Computed values

| Compound | Symmetry | Theory | Ratio of the lowest phonon gap's upper edge to its lower (1 if there is no gap) by a learned potential | Zero-point energy by a learned potential [meV per atom] | Vibrational entropy at 298 K by a learned potential [J/(mol K)] |
|---|---|---|---|---|---|
| Hf2AlB6 | No. 191 | a learned potential, harmonic, on a structure that the potential relaxed and DFT didn't | 1.1 | 90.4 | 121.5 |